Simulation summary

Formula & Symmetry & System & Functional & Remark & E_vac − EF [eV] \\
\hline
Cr2GeC & Cmcm & (010) surface & r²SCAN & - & 4.89 \\
OsWTa2(331) surface & Fm-3m & - & r²SCAN & - & 4.47 \\
CdNi4Lu(110) surface & F-43m & top layer 2 Ni, then LuNi2Cd & r²SCAN & - & 4.11 \\
Eu2PI & R-3m & (10-14) surface, ending in Eu over PI & r2SCAN+rVV10 & - & 2.60 \\
ScHfSi2 & P21/m & (001) surface & r²SCAN & - & 3.56 \\
Zn2AgPd8(100) surface & C2/m & 19.6-Å-thick slab & LDA & - & 4.84 \\
BaMgCoN2 & C2/m & (20-1) surface & r²SCAN & - & 1.75 \\
Zn3LaCa(110) surface & Cmcm & top layer La, then Ca & r²SCAN & - & 2.61 \\
GaNiTa(110) surface & I4mm & 12.1-Å-thick slab & HSE06 & - & 4.37 \\
Nb2CSe2 & - & phosphorus at the carbon position (PC) in a sheet, substituted fraction x = 1/9 & r2SCAN+SOC & - & 5.14 \\
Tc2Mo2Ti2Sc(10-14) surface & R-3m & - & r²SCAN & - & 3.90 \\
AlPtIrTi(101) surface & I-4m2 & top layer Pt, then Al & r²SCAN & - & 4.51 \\
TiAl3N4(100) surface & Pm-3m & top layer Al2N2, then AlTiN2 & r²SCAN & - & 2.34 \\
Sn2InFe3(20-21) surface & P6/mmm & - & r²SCAN & - & 4.23 \\
Y2OsRh & Fm-3m & (331) surface & r²SCAN & - & 3.53 \\
Ti3RhZn2 & P4mm & (110) surface, 8.8 Å film & r²SCAN & - & 4.52 \\
Al7Sr6O16(100) surface & I-43d & top layer SrO2, then 2 O & r²SCAN & - & 2.33 \\
Co2Sc2Si(010) surface & C2/c & 10.0-Å-thick slab & HSE12s & - & 3.76 \\
CuNi2Co2 & - & (10-10) surface slab, ca. 8 Å thick, in the ordered crystal's own setting, outermost Ni sites occupied by Pt & HSE06 & doubtful & 4.29 \\
PtMo(110) surface & Pmma & 4.6-Å-thick slab & PBEsol & - & 4.89 \\
Zr3Pd4P3 & Pnma & (001) surface & r²SCAN & - & 4.34 \\
GeSi64(111) surface & P-43m & top layer 16 Si, then 15 Si & r²SCAN & - & 4.79 \\
Hf2C(10-14) surface & R-3m & - & r2SCAN+D4 & - & 3.73 \\
WRh2O6(211) surface & P42/mnm & - & r²SCAN & - & 5.64 \\